{"compound": "BaAgTe2Se4", "space_group": "I-42m, No. 121", "method": "r2SCAN+rVV10", "DOS at EF [per eV per atom]": 0.41}
{"compound": "ScAu3", "space_group": "Pmmn, No. 59", "method": "r2SCAN", "real part ε1 of the complex permittivity for 633 nm light": -2.6, "dielectric loss factor ε″ at 633 nm wavelength": 15}
{"compound": "K3SiS3", "space_group": "C2/m, No. 12", "method": "r2SCAN+rVV10", "calculated minimum direct energy gap [eV]": 3.64}
{"compound": "MgTiZnIn", "space_group": "Pmmm", "method": "r2SCAN", "mean net atomic charge of Mg from Bader analysis [e]": 1.51, "mean net atomic charge of Ti from Bader analysis [e]": 0.86, "mean net atomic charge of Zn from Bader analysis [e]": -1.06, "mean net atomic charge of In from Bader analysis [e]": -1.31}